Simulation summary

Within r2SCAN, WRh2 in Cmcm is found to have a volume of the conventional unit cell (Z = 4) of 171.2 Å³ and a volume per atom of 14.27 Å³.